Calculated properties

rhombohedral NiTi₄(PO₄)₆ in R-3, #148 / r2SCAN+U / shear modulus: 60.1 GPa / Young modulus: 154 GPa / ν: 0.28 / density: 3.13 g/cm³ / bulk modulus B: 114 GPa / universal anisotropy index A^U: 0.32
monoclinic ZrSi in P2₁/m, #11 / optB86b-vdW / calculated VBM–CBM gap: 0.0 eV [lab value: ZrSi (B27, Pnma): band gap 0 eV (metallic, no gap)]
triclinic PtC₁₀N₂H₈Br₂Cl₂ in P-1, #2 / r2SCAN+rVV10 / formation energy relative to the convex hull: 287 meV/atom / energy of cohesion: 4.78 eV/atom / density: 3.05 g/cm³ / spin-orbit-corrected formation energy per atom: -0.091 eV/atom
Li4CrPaO6 in C2 / r2SCAN+U / magnitude of the spin contribution to the chromium magnetic moment in the presence of SOC: 2.41 μB
monoclinic Rb₂InGe₄As₇ in Cm, #8, no spin / r2SCAN+rVV10 / formation energy from the elements: -0.3 eV/atom
monoclinic Ba₃Al₂S₆ in C2/c, #15, at 600 K / r2SCAN+rVV10 / intragranular κ_lat along the a axis (grain size 100 nm): 0.67 W m-1 K-1 / lattice thermal conductivity along the b axis within a single 100 nm grain: 0.47 W m-1 K-1 / κL ∥ c (within one 100 nm grain): 0.55 W m-1 K-1
KCuZrF7 in Cmcm / r2SCAN+U / potassium electric field gradient (Vzz): 2.12 ×10²¹ V/m² / (Vxx − Vyy)/Vzz at the K site: 0.46 / size of the K NMR quadrupolar coupling CQ: 3.09 MHz / frequency of the uppermost K NQR line: 1.60 MHz / copper electric field gradient (Vzz): -22.2 ×10²¹ V/m² / (Vxx − Vyy)/Vzz at the Cu site: 0.69
Ti₃AlC₂/SiGe(110) contact / r²SCAN / interface energy per unit area: -0.83 J m-2
rhombohedral ordered GaP₀.₆Sb₀.₄ in R3m, #160 / r²SCAN / average volume per atom: 24 A^3/atom
FePd7 in I4/mmm / r²SCAN / mean E_vac for a set of vacancies: 1.25 eV
pyrochlore Pt₂In₂O₇, electrons / HSE06+SOC / S (900 K, doping 1e+18 cm⁻³): -656 uV/K / S (900 K, doping 1e+19 cm⁻³): -460 uV/K / S (900 K, doping 1e+20 cm⁻³): -281 uV/K
monoclinic Pt₃Zn₇ in C2/m, #12 / r²SCAN / bare plasma frequency ωpl: 6.83 eV / √⟨v_F²⟩: 9.29 ×10⁵ m/s / λ × ρ0: 10.3 ×10⁻¹⁶ Ω m² / lowest plasma frequency ωp: 6.37 eV / ωp,max: 7.12 eV / ρ0λ along the best axis: 9.55 ×10⁻¹⁶ Ω m²